First-principles data

With DFT-PBEsol, we obtain for tetragonal Si1 Ta2 (I4/mcm) a unit-cell volume (Z = 4) of 189.8 Å³ and a volume per atom of 15.82 Å³.
With PET-OMat-S (machine-learned potential), we obtain for BaLaPd2As2 (P-3m1) a unit-cell volume of 148.8 Å³, a number of formula units Z of 1 and a volume per atom of 24.79 Å³.
With CHGNet 0.3.0 (machine-learned potential), we obtain for L12 AuCu3 (Pm-3m) a unit-cell volume of 53.69 Å³ and a number of atoms in the cell of 4.
With DFT-PBE, we obtain for monoclinic Ca1 La2 Mn1 O6 (P2<sub>1</sub>/c) a unit-cell volume (Z = 2) of 266.6 Å³ and a volume per atom of 13.33 Å³.
Calculations on monoclinic Mn2 Na5 Ni5 O12 (C2) with PBE+U yield a unit-cell volume (Z = 2) of 488.2 Å³.
With WC, we obtain for tetragonal Br1 Cl4 Cs2 O1 Ta1 (I4mm) a unit-cell volume (Z = 2) of 513.7 Å³.
Calculations on trigonal Be35 Ir1 O36 (P3m1) with DFT-r2SCAN yield a unit-cell volume of 509.0 Å³ and a number of formula units Z of 1.
With MACE-MPA-0 (machine-learned potential), we obtain for orthorhombic Ag1 In3 (Immm) (remark: doubtful: it relaxed to a cell whose proportions differ from the given one's by over 8%) a unit-cell volume of 201.6 Å³, a number of formula units Z of 2 and a volume per atom of 25.20 Å³.